First-principles data

compound & space group & functional & result \\
\hline
monoclinic Sc$_{8}$Ni$_{2}$Pt & C2/m & r2SCAN & mean Bader basin volume (Sc) 13.9 Å³; mean Bader basin volume (Ni) 33.2 Å³; mean Bader basin volume (Pt) 41.5 Å³ \\
orthorhombic SnGeSeTe & Pmc2$_{1}$ & rVV10 & lowest optical phonon at the zone centre (negative if imaginary) 24.08 cm⁻¹ \\
monoclinic SbAsO$_{4}$ & P2$_{1}$/m & r2SCAN+rVV10 & hole density of states mass 2.6 m_e; effective density of valence states at 300 K 1e+20 per cm³; distance to the next valence band 0.00 eV \\
F-43m TiPtSn(100) on I4/mmm K2UO4(001) & - & r2SCAN+rVV10 & work of separation 0.67 J/m²; shortest distance across 2.11 Å; interface dipole 1.99 eV \\